DFT results

| Formula | Symmetry | Method | Remark | Result |
|---|---|---|---|---|
| Mn2Na2Si2O7 | P2_1/c | r²SCAN+U | - | magnetic moment 0.00 μB/formula unit |
| BiInNb3 | I4mm | r²SCAN+rVV10 | - | magnetic moment per formula unit 0.00 μB |
| Pd4NiCa2As3 | P-4m2 | DFT (r2SCAN) | - | magnetic moment 0.00 μB per formula unit |
| C32H22CuN8O4S4 | P1 | PBEsol+D3(BJ) | - | total magnetic moment 1.00 μB/formula unit |
| Sn3ZnLa12 | P4/mmm | DFT (r2SCAN) | - | total spin moment 2.02 μB per formula unit |
| Au3BiI6 | R-3 | r²SCAN+rVV10 | - | magnetic moment per formula unit 0.00 μB |
| Co6NbAl | P4/mmm | DFT-PBEsol | another spin order may be lower | magnetic moment 1.71 μB per formula unit |
| Zn2CoSc3 | P4/mmm | DFT (r2SCAN) | - | magnetic moment 0.41 μB per formula unit |
| Hg4YNa3 | Im-3m | DFT (r2SCAN) | the magnetic order is undecided | total spin moment per formula unit 0.00 μB |
| ZnK2S2 | Ibam | hybrid DFT (HSE06) | - | net moment 0.00 μB/formula unit |
| Fe8Co2InSn | I4/mmm | TM | another spin order may be lower | total magnetic moment per formula unit 23.16 μB |
| Bi4AuGd2 | P-4m2 | PW91 | other calculations of this phase find no net moment | total magnetic moment 14.23 μB per formula unit |
| orthorhombic cobalt ditelluride | Pnnm | DFT (r2SCAN) | - | magnetic moment per formula unit 1.00 μB |
| Sc2Be3Zn | P63/mmc | DFT (r2SCAN) | - | net magnetic moment 0.00 μB/formula unit |
| Al2MgLi6 | R-3m | DFT (r2SCAN) | - | total magnetic moment 0.00 μB per formula unit |
| Ge2S | Cmcm | r²SCAN+D4 | - | total magnetic moment per formula unit 0.00 μB |
| Ti20Si5B32 | P-62m | DFT (r2SCAN) | - | total spin moment 0.00 μB/formula unit |
| AlGdBa2O5 | P2_1/m | DFT (r2SCAN) | - | magnetic moment 0.00 μB per formula unit |
| CrCa2O2Cl2 | I4/mmm | DFT-PBE | not the ground state | magnetic moment 4.00 μB/formula unit |
| manganese mononitride | I-4m2 | DFT-PBE | - | net moment per formula unit 0.00 μB |
| AgCu3PO2 | P-1 | r²SCAN+rVV10 | - | magnetic moment per formula unit 0.00 μB |
| Sn2MgBaTe2O12 | P312 | DFT (r2SCAN) | - | net magnetic moment 0.00 μB/formula unit |
| β-Mg2P2O7 | C2/m | DFT (r2SCAN) | - | total magnetic moment 0.00 μB/formula unit |
| Ta2ZrMg5N8 | P1 | DFT (r2SCAN) | - | net magnetic moment 0.00 μB/formula unit |
| chromium ditelluride | Cmcm | rVV10+SOC | - | total magnetic moment 0.00 μB per formula unit |
| C15 Rh2Ca | - | DFT (r2SCAN) | - | total spin moment per formula unit 0.00 μB |
| Heusler SnMnNi2 | Fm-3m | DFT-PBEsol | - | magnetic moment 3.95 μB per formula unit |
| SnCuPSe | R3m | r²SCAN+rVV10 | - | magnetic moment 0.00 μB/formula unit |
| URb2I4Br2 | C2/m | r²SCAN+U | - | net moment per formula unit 0.00 μB |
| Au4Co2Fe | R-3m | DFT-PBE | another spin order may be lower | magnetic moment per formula unit 6.54 μB |
| Zr2Mn2AgLiS8 | Imm2 | DFT (LDA) | not the ground state | total magnetic moment 7.90 μB/formula unit |
| corundum-type Nb2Co4O9 | - | BLYP | in its own antiferromagnetic order | magnetic moment per formula unit 0.00 μB |